Calculated properties

Within DFT-r2SCAN, Ba2Cu3FO6Y in Pmmm is found to have a CBM effective mass of 0.96 mₑ. Within DFT-r2SCAN, CuMg2O3 in C2/m is found to have a root-mean-square displacement of Cu along one axis at 298 K of 0.067 Å, a root-mean-square displacement of Mg along one axis at 298 K of 0.069 Å and a root-mean-square displacement of O along one axis at 298 K of 0.071 Å. Within r²SCAN shifted to the HSE06 gap, Ba2F8Sr in C2/m is found to have an index of refraction at 589 nm for light polarized 34° from the c-axis of 1.53, an index of refraction along b at a wavelength of 589 nm of 1.54 and a refractive index at 589 nm for light polarized at 11° to a of 2.08. Sc4AuZnGa2 in R-3m was studied in DFT-r2SCAN (remark: metallic, and in good metals electrons carry most of the heat), where its bulk modulus divided by modulus of rigidity equals 2.01, its longitudinal sound velocity equals 4.88 km/s, its shear sound velocity equals 2.67 km/s, its mean sound velocity v_m equals 2.98 km/s, its Debye temperature equals 333 K and its κ_min equals 0.80 W/mK. CaPd6In in P-6m2 was studied in DFT-r2SCAN, where its bare conduction-electron plasma energy E_p equals 3.80 eV, its smallest principal Drude plasma energy ħω_p equals 3.59 eV, its energy of the lowest plasmon mode equals 8.55 eV, its Q_LSP (−ε′/ε″) at 633 nm equals 0.37, its absorptance averaged over the solar spectrum in the opaque limit equals 39 % and its visible transmittance T_vis at a film thickness of 10 nm equals 27 %. Within DFT-r2SCAN, YbZnSn in P63mc is found to have a bare conduction-electron plasma energy E_p of 2.34 eV, a smallest principal Drude plasma energy ħω_p of 1.56 eV, an energy of the lowest plasmon mode of 13.52 eV, an absorptance averaged over the solar spectrum in the opaque limit of 48 %, a visible transmittance T_vis at a film thickness of 10 nm of 12 % and a width of the energy range where the principal components of Re ε differ in sign of 0.00 eV. SiC2N4 (100)/zirconium germanate (001) was studied in r²SCAN+rVV10 with HSE06 band edges, where its valence band offset E_v(film) − E_v(substrate) equals 1.21 eV and its conduction band offset E_c(film) − E_c(substrate) equals 0.95 eV. MnPt5 in P4/mmm was studied in DFT-r2SCAN, where its logarithmic volume derivative of the magnetic moment equals 0.64 and its bulk modulus (K) equals 235 GPa. Within DFT-r2SCAN, LaBiO2S in P3m1 (remark: signs depend on the cell's orientation) is found to have a piezoelectric strain coefficient d15 of -33.1 pC/N, a piezoelectric strain coefficient d22 of 7.9 pC/N, a piezoelectric strain coefficient d31 of -3.4 pC/N and a piezoelectric strain coefficient d33 of 2.7 pC/N. Within DFT-r2SCAN, Au4BiLa2Sn in P-3m1 is found to have an incompressibility of 81 GPa. P-type transport in As2AuLa2O in C2/m was studied in r²SCAN with spin–orbit coupling (remark: The undoped crystal's own electrons and holes change the coefficient by 10 μV/K or more up to 10¹⁹ per cm³ at 300 K, up to 10²⁰ at 600 K and up to 10²⁰ at 900 K, and the second set's often at heavier doping and lower temperature too. Those values, of which some even have their sign reversed, hang on the gap, and on giving electrons and holes the same relaxation time. r2SCAN usually makes a gap too narrow. HSE06 gives these bands a gap of 0.27 eV), where its S (300 K, doping 1e+18 cm⁻³) equals 21 μV K⁻¹, its S (300 K, doping 1e+19 cm⁻³) equals 220 μV K⁻¹ and its S (300 K, doping 1e+20 cm⁻³) equals 87 μV K⁻¹. Within DFT-HSE06, magnesium replacing gallium (Mg_{Ga}) in As4Ga4HgSe in R3m (site 3a at 0 0 0.19) is found to have an acceptor ionization energy (−/0) of 0.02 eV and a trap depth E_c − E_t (−/0) of 0.96 eV.